Calculated properties

CoNiSi4 (#12) | MACE-MPA-0 (machine-learned potential) | unit cell volume (Z = 4) 315.4 Å³
TiPtGa (#194) | r2SCAN | unit cell volume (Z = 2) 91.37 Å³
PuZn2 (#191) | SevenNet-l3i5 (machine-learned potential) (remark: doubtful: it relaxed to a cell whose proportions differ from the given one's by over 8%) | unit cell volume (Z = 1) 57.60 Å³
IrCu2Ni (#139) | r2SCAN | unit cell volume 96.79 Å³ | number of atoms in the cell 8 | volume per atom 12.10 Å³
LuTeH (#187) | HSE06 | unit cell volume (3 atoms) 55.07 Å³ | volume per atom 18.36 Å³
Na7Lu8AuS16 (#5) | r2SCAN | unit cell volume (64 atoms) 1407 Å³
BaEr2S4 (#62) | r2SCAN | unit cell volume 705.6 Å³ | number of formula units Z 4 | volume per atom 25.20 Å³
TlSrInF6 (#74) | r2SCAN | unit cell volume 646.9 Å³ | number of formula units Z 4 | volume per atom 17.97 Å³
Cd2Mg3Hg5S8TeSe (Pm) | PBEsol | unit cell volume 513.5 Å³ | number of formula units Z 1 | volume per atom 25.68 Å³
Hf3TiCN3 (#47) | r2SCAN | unit cell volume 90.53 Å³ | number of formula units Z 1
Au3In (#221) | PET-MAD-S 1.6 (machine-learned potential) | unit cell volume (Z = 1) 74.25 Å³ | volume per atom 18.56 Å³
In2Al5As6Bi (R3m) | MACE-MPA-0 (machine-learned potential) | unit cell volume (hexagonal axes) 1087 Å³ | number of atoms in the cell 42
CsKCaH4 (#107) | r2SCAN | unit cell volume 303.0 Å³ | number of formula units Z 2 | volume per atom 21.64 Å³
B2NP (#156) | PBEsol | unit cell volume 34.76 Å³ | number of atoms in the cell 4
Ca4Pt3Ag (#166) | PBEsol | unit cell volume (hexagonal axes) 504.5 Å³ | number of atoms in the cell 24
Y2O2(O2) (#12) | PBE0 | unit cell volume (Z = 2) 153.7 Å³